Calculated properties

Task: estimate the DFT-PBEsol result for Ti2TaVN2 (P4mm, no. 99) (-1.5% biaxial strain in the (100) plane) (remark: doubtful: two programs disagree under PBEsol).
Answer: extinction coefficient at 589 nm 3.262 and extinction coefficient at 193 nm 2.315